First-principles data

With r²SCAN, we obtain for barium aluminosilicate (BaAl₂Si₂O₈) in P-3m1, trigonal a Ba-site Vzz of 9.74 ×10²¹ V/m², an electric field gradient asymmetry η at the barium nucleus of 0.00, a magnitude of the Ba quadrupole coupling constant of 55.6 MHz, a Ba NQR frequency ν_NQR (highest line) of 27.8 MHz, an Al-site Vzz of -0.71 ×10²¹ V/m² and an electric field gradient asymmetry η at the aluminum nucleus of 0.00.
Calculations on Sc₃Rh₂Ga₃Ge in P-62m, hexagonal with r²SCAN yield a Ga-site Vzz of -9.27 ×10²¹ V/m², an electric field gradient asymmetry η at the gallium nucleus of 0.71, a magnitude of the Ga quadrupole coupling constant of 38.3 MHz, a Ga NQR frequency ν_NQR (highest line) of 20.7 MHz, a Ge-site Vzz of 1.75 ×10²¹ V/m² and an electric field gradient asymmetry η at the germanium nucleus of 0.00.
With r²SCAN+rVV10, we obtain for C₈H₅NiS₅ in P2₁, monoclinic a Ni-site Vzz of -12.8 ×10²¹ V/m², an electric field gradient asymmetry η at the nickel nucleus of 0.81, a magnitude of the Ni quadrupole coupling constant of 50.1 MHz and a Ni NQR frequency ν_NQR (highest line) of 27.7 MHz.
Calculations on CaReN₂ in P4/mmm, tetragonal with r²SCAN yield a Ca-site Vzz of 0.94 ×10²¹ V/m², an electric field gradient asymmetry η at the calcium nucleus of 0.00, a magnitude of the Ca quadrupole coupling constant of 0.925 MHz, a Ca NQR frequency ν_NQR (highest line) of 0.198 MHz, a Re-site Vzz of 62.2 ×10²¹ V/m² and an electric field gradient asymmetry η at the rhenium nucleus of 0.00.
Calculations on LaIrPF in P4/nmm, tetragonal with r²SCAN yield a La-site Vzz of -5.84 ×10²¹ V/m², an electric field gradient asymmetry η at the lanthanum nucleus of 0.00, a magnitude of the La quadrupole coupling constant of 29.1 MHz, a La NQR frequency ν_NQR (highest line) of 6.24 MHz, a P-site Vzz of -4.43 ×10²¹ V/m² and an electric field gradient asymmetry η at the phosphorus nucleus of 0.00.
With r²SCAN+rVV10, we obtain for KTaBr₃Cl₃ in R3m, rhombohedral a Cl-site Vzz of 7.93 ×10²¹ V/m², an electric field gradient asymmetry η at the chlorine nucleus of 0.41, a magnitude of the Cl quadrupole coupling constant of 15.7 MHz and a Cl NQR frequency ν_NQR (highest line) of 8.05 MHz.
With r²SCAN+rVV10, we obtain for C₂₀H₁₄F₄I₂N₄O₂ in P-1, triclinic an O-site Vzz of -13.9 ×10²¹ V/m², an electric field gradient asymmetry η at the oxygen nucleus of 0.37, a magnitude of the O quadrupole coupling constant of 8.62 MHz, an O NQR frequency ν_NQR (highest line) of 2.52 MHz, an I-site Vzz of 131 ×10²¹ V/m² and an electric field gradient asymmetry η at the iodine nucleus of 0.09.
Calculations on CdIn₂Cl₂F₂ in C2/m, monoclinic with r²SCAN+rVV10 yield a Cl-site Vzz of -4.41 ×10²¹ V/m², an electric field gradient asymmetry η at the chlorine nucleus of 0.82, a magnitude of the Cl quadrupole coupling constant of 8.72 MHz, a Cl NQR frequency ν_NQR (highest line) of 4.82 MHz, a F-site Vzz of 1.59 ×10²¹ V/m² and an electric field gradient asymmetry η at the fluorine nucleus of 0.86.